First-principles data

According to hybrid DFT (HSE06), SrO2 (Pnma) (-1.6% biaxial strain in the (001) plane) has a theoretical min. direct gap of 4.728 eV and a median optical transition energy of 11.60 eV. According to hybrid DFT (HSE06), Cd5Be3Se4Te4 (R3m, rhombohedral) has a theoretical min. direct gap of 1.056 eV. At the RS-DDH level, SrCO3 (R32) shows a theoretical min. direct gap of 8.440 eV. At the GW (G0W0@PBE) level, ZrSnO4 (Cmmm) (at 2 GPa) shows a theoretical min. direct gap of 3.888 eV.